Calculated properties

According to DFT-r2SCAN, Ni6ZrGe6 [P6/mmm, No. 191] has an average partial charge on zirconium by Bader partitioning of 1.53 e, an average partial charge on nickel by Bader partitioning of -0.17 e and an average partial charge on germanium by Bader partitioning of -0.09 e.
According to HSEsol, GaZn2AgO4 [I-42m, No. 121] has a calculated bandgap of 1.5 eV.
At the DFT-r2SCAN level, Sc5Y2 [C2/m, No. 12] (remark: metallic, and in good metals electrons carry most of the heat) shows a B/G of 1.77, a vl of 4.93 km s⁻¹, a transverse speed of sound of 2.80 km s⁻¹, an average sound speed v_avg of 3.11 km s⁻¹, a Debye temperature of 306 K and a κph,min of 0.64 W/m-K.
At the DFT-r2SCAN level, NaInPO4F [C2/c, No. 15] shows a ΔE_hull of 0.0 meV atom⁻¹, an energy of cohesion of 4.83 eV/atom and a ρ of 4.16 g cm⁻³.
At the rev-vdW-DF2 level, SiS2-type BeCl2 shows a calculated minimum direct band gap of 6.551 eV.
At the r²SCAN+rVV10 level, antifluorite K2Te shows a modulus of rigidity (G) of 7 GPa and a tensile modulus of 18 GPa.
According to DFT-r2SCAN, Ir2Si [Pnma, No. 62] has an ωp (E ∥ a) of 3.5 eV, an ωp (E ∥ b) of 3.4 eV and a ħω_p,c of 2.9 eV.
According to DFT-r2SCAN, CoCuS2 [P21/m, No. 11] has a ΔE_hull of 58 meV atom⁻¹, an energy of cohesion of 4.03 eV/atom and a ρ of 4.84 g cm⁻³.
According to r²SCAN+rVV10, PtNb2Se4S2 [C2/m, No. 12] has an interband contribution to ε2 at 0.5 eV of 7.0, an interband contribution to ε2 at 0.75 eV of 4.0, an interband contribution to ε2 at 1 eV of 3.1, an interband contribution to ε2 at 1.25 eV of 4.3, an interband contribution to ε2 at 1.5 eV of 4.8 and an interband contribution to ε2 at 2 eV of 7.1.
At the DFT-r2SCAN level, recoil-free γ-ray resonance absorption by ruthenium-99 in Zn2RuSc3 [Cmmm, No. 65] shows a Ru isomer shift relative to Ru metal of 0.04 mm/s, a quadrupole coupling eQV_zz at the Ru site of 0.42 mm/s, a main component Vzz of the EFG tensor at Ru of 5.37 ×10²¹ V/m² and a Ru-site field-gradient asymmetry parameter of 0.75.
At the r²SCAN, for the best-conducting or the mean polarisation level, TaSe2 [R-3m] (remark: above a zero of ε1 at 2.38 eV that is too damped to count) shows a lowest plasmon excitation energy (polarization-averaged or polarized along the best-conducting direction) of 20.53 eV.
According to rev-vdW-DF2, Hf3Se2 [I4/mmm, No. 139] has an ionisation energy of a free-standing layer of 4.15 eV, a ΔE_vac across an isolated layer of 0.00 eV, a calculated band gap increase from bulk to freestanding monolayer of 0.00 eV and a total magnetic moment per area of an isolated single layer of 0 μB per nm².
At the DFT-r2SCAN level, In2ZnMgSr [I-4m2, No. 119] shows an interband contribution to ε2 at 0.5 eV of 26, an interband contribution to ε2 at 0.75 eV of 18, an interband contribution to ε2 at 1 eV of 13, an interband contribution to ε2 at 1.25 eV of 13, an interband contribution to ε2 at 1.5 eV of 16 and an interband contribution to ε2 at 2 eV of 23.
According to DFT-r2SCAN, SnCaSi4O10 [P4/ncc, No. 130] has an average partial charge on calcium by Bader partitioning of 1.67 e, an average partial charge on tin by Bader partitioning of 1.49 e, an average partial charge on silicon by Bader partitioning of 3.35 e and an average partial charge on oxygen by Bader partitioning of -1.66 e.
According to r²SCAN+rVV10, TaNaK2Te4 [I-42m, No. 121] has a conduction-band density-of-states effective mass of 0.90 m_0, an effective conduction band density of states (300 K) of 2.2e+19 cm⁻³, a splitting between the lowest and second-lowest conduction bands of 0.02 eV, a hole effective mass mp* of 0.68 m_0, a valence band DOS mass of 1.3 m_0 and an effective density of states in the valence band at room temperature of 3.6e+19 cm⁻³.
According to r²SCAN+SOC, Zn2MgSrGe2(11-20) surface [P-3m1, No. 164] (10.7 Å thick film) (remark: doubtful: it includes the strain energy of another functional's geometry) has an E_surf of 0.7 J/m^2.